Computed values

| compound | space group | method | result |
|---|---|---|---|
| TiCrC2 | R3m | r2SCAN+rVV10 | cell volume (hexagonal axes, Z = 3) 110.6 Å³; volume per atom 9.218 Å³ |
| CoBaF6 | R-3m | PET-OMat-S (machine-learned potential) | cell volume (hexagonal axes) 342.6 Å³; number of atoms in the cell 24 |
| KBaCuH4 | P21/m | DFT-r2SCAN | cell volume (Z = 2) 257.0 Å³; volume per atom 18.36 Å³ |
| ThNa2N2 | P-3m1 | DFT-r2SCAN | cell volume 78.90 Å³; number of formula units Z 1; volume per atom 15.78 Å³ |
| V2O5 | I-4 | r2SCAN+U | cell volume 813.4 Å³; number of formula units Z 10 |
| VScY2O6 | R3 | r2SCAN+U | cell volume (hexagonal axes) 368.1 Å³; number of atoms in the cell 30 |
| TlF | Cmcm | DFT-PBE | cell volume (Z = 4) 209.3 Å³ |
| Ba2TiSnO6 | Fm-3m | SevenNet-0 (machine-learned potential) | cell volume 555.0 Å³; number of atoms in the cell 40 |
| V2Ga2O7 | C2/m | r2SCAN+rVV10 | cell volume (Z = 2) 251.9 Å³ |
| Sn2LaNaS6 | P4/mmm | DFT-PBEsol | cell volume 243.0 Å³; number of atoms in the cell 10 |
| ScB2N3 | P63/mmc | rev-vdW-DF2 | cell volume (12 atoms) 134.4 Å³ |
| layered hexagonal AlN | P63/mmc | DFT-PBEsol | cell volume (Z = 2) 39.06 Å³; volume per atom 9.764 Å³ |